DFT results

According to PBEsol, MgAg$_2$SiTe$_3$S [Cm] has a conventional cell volume (Z = 2) of 444.1 Å³ and a volume per atom of 27.75 Å³.
According to r2SCAN+rVV10, Ba$_2$Al$_2$Se$_5$ [C2/c] has a volume of the unit cell of 2089 Å³ and a number of formula units Z of 8.
At the PET-OMat-S (machine-learned potential) level, ZrWCr4 [Pmma] shows a conventional cell volume of 168.5 Å³ and a number of atoms in the cell of 12.
According to PET-MAD-S 1.6 (machine-learned potential), HfPdSb [Pnma] has a cell volume V (12 atoms) of 231.4 Å³.
According to r2SCAN+rVV10+SOC, OsO$_2$F$_4$ [P6$_1$] has a unit cell volume of 542.7 Å³ and a number of atoms in the cell of 42.
According to PBE+D3(BJ), W$_2$S$_3$Se [P3m1] has a unit cell volume of 107.9 Å³ and a number of formula units Z of 1.
According to LDA, NiCo$_6$Ge [P$\bar{6}$m2] has a cell volume V of 82.43 Å³ and a number of formula units Z of 1.
According to PBEsol, NaLiTiMoO$_6$ [R3] has a unit-cell volume (hexagonal axes, 30 atoms) of 323.6 Å³.
At the B3LYP level, orthorhombic La4310 [Cmce] shows a unit-cell volume of 860.9 Å³, a number of formula units Z of 4 and a volume per atom of 12.66 Å³.
At the r2SCAN level, TlAgS [Pnma] shows a conventional cell volume of 291.6 Å³, a number of atoms in the cell of 12 and a volume per atom of 24.30 Å³.
According to BEEF-vdW, K4Na2AsP [P-6m2] has a volume of the unit cell of 265.3 Å³ and a number of formula units Z of 1.
At the r2SCAN level, ScCuSn [F$\bar{4}$3m] shows a volume of the unit cell (Z = 4) of 238.0 Å³.